According to r²SCAN+rVV10, the cesium rubidium chromium bromide CsRbCr2Br6 (Cc) has a volume of 30.7 Å³/atom. According to DFT-r2SCAN, the cesium cerium fluoride Cs3CeF6 (Fm-3m) has an energy of formation of -3.45 eV/atom. According to DFT-PBEsol, TiAgGa2 intermetallic (I-4m2) has a bulk modulus of 114 GPa. According to PET-OMAD-S (machine-learned potential), B2GaInN4 (I-4) has an elastic constant C44 of 191.3 GPa, a Poisson's ratio (Hill average) of 0.256, a longitudinal speed of sound in a polycrystal of 8.431 km/s, a transverse speed of sound in a polycrystal of 4.831 km/s and an elastic Debye temperature of 770.6 K.